DFT results

orthorhombic copper manganese sulfide Cu₂MnS₃ [Cmc2₁, #36]; r²SCAN + SOC; anisotropy field Ba 0.75 T; magnetic hardness parameter 1.08; theoretical maximum energy product 21 kJ/m³; spin magnetisation 0.32 T
Ti5TaCo4 [P4/mmm]; r²SCAN + SOC; anisotropy field Ba 3.5 T; magnetic hardness parameter 2.52; theoretical maximum energy product 15 kJ/m³; spin magnetisation 0.28 T
Ni14AlSb [P4/mmm]; r²SCAN + SOC; anisotropy field Ba 1.1 T; magnetic hardness parameter 1.06; theoretical maximum energy product 49 kJ/m³; spin magnetisation 0.50 T